DFT results

At the DFT-PBEsol level, ordered Si0.5Ge0.25Sn0.25 (space group R3m) shows a unit-cell volume (hexagonal axes) of 288.4 Å³ and a number of atoms in the cell of 12. According to DFT-r2SCAN, RbAlSi (space group P4/nmm) has a volume of the conventional unit cell of 162.7 Å³, a number of formula units Z of 2 and a volume per atom of 27.11 Å³. At the DFT-r2SCAN level, TiW4 (space group P-1) shows a cell volume (5 atoms) of 79.28 Å³. At the GFN1-xTB (tight binding) level, In2Al3NP4 (space group Cm) shows a unit cell volume (20 atoms) of 424.1 Å³ and a volume per atom of 21.21 Å³. At the r2SCAN+rVV10 level, CdIn2GeAs4 (space group I-42m) shows a unit cell volume of 424.2 Å³ and a number of atoms in the cell of 16. At the SevenNet-l3i5 (machine-learned potential) level, GaAl2Sb3 (space group P3m1) shows a volume of the unit cell (6 atoms) of 180.5 Å³ and a volume per atom of 30.08 Å³. At the DFT-PBE level, DyIrCuGe2 (space group P4/nmm) shows a cell volume (10 atoms) of 178.8 Å³. At the r2SCAN+rVV10 level, C13H8Cl4N2 (space group P-1) shows a unit cell volume (54 atoms) of 678.8 Å³ and a volume per atom of 12.57 Å³. At the DFT-r2SCAN level, MnGaAl2 (space group I4/mmm) shows a cell volume of 117.1 Å³ and a number of atoms in the cell of 8. At the DFT-r2SCAN level, CaZnUO5 (space group I4/mmm) shows a unit-cell volume of 494.7 Å³, a number of formula units Z of 4 and a volume per atom of 15.46 Å³. According to r2SCAN+rVV10, LaNbSe4 (space group P2/c) has a cell volume of 569.8 Å³ and a number of formula units Z of 4. According to HISS, CdAgBi (space group P63mc) has a unit cell volume of 153.1 Å³ and a number of formula units Z of 2. According to rev-vdW-DF2, Li3(O2)F (space group P6_3/mmc) has a conventional cell volume of 99.72 Å³, a number of atoms in the cell of 12 and a volume per atom of 8.310 Å³. According to OFR2, Fe4Os (space group Fmmm) has a unit cell volume of 241.8 Å³ and a number of formula units Z of 4. At the DFT-r2SCAN level, AgInTe2 (space group R-3m) shows a cell volume V (hexagonal axes, Z = 3) of 326.5 Å³. According to RPBE, ordered NaTa0.5Nb0.5O3 (space group P4/mmm) has a cell volume V (10 atoms) of 127.8 Å³. According to Stillinger-Weber (force field), ZnHgSeTe (space group P3m1) has a unit cell volume of 112.9 Å³ and a number of formula units Z of 1. At the DFT-PBE level, bcc Nb shows a cell volume (2 atoms) of 36.37 Å³ and a volume per atom of 18.19 Å³. According to DFT-PBEsol, Cu3AgCd2Si2Te8 (space group C2) has a conventional cell volume (32 atoms) of 899.4 Å³ and a volume per atom of 28.10 Å³. According to DFT-PBEsol, ordered Hf0.25Ti0.5Zr0.25O2 (space group P422) has a conventional cell volume (12 atoms) of 123.9 Å³ and a volume per atom of 10.32 Å³. According to PET-OMat-S (machine-learned potential), Ti2PtSi2 (space group P4/mbm) has a volume of the unit cell of 149.0 Å³ and a number of formula units Z of 2. At the DFT-HSE06 level, Ti2SnC (space group R3m) shows a volume of the unit cell (hexagonal axes, 12 atoms) of 176.2 Å³. At the DFT-r2SCAN level, Sc(BrO3)(SeO4) (space group P3) shows a conventional cell volume of 162.6 Å³, a number of formula units Z of 1 and a volume per atom of 16.26 Å³. At the PBE+D3 level, ordered GaP0.25As0.25Sb0.5 (space group Pm) shows a unit cell volume of 206.9 Å³ and a number of atoms in the cell of 8.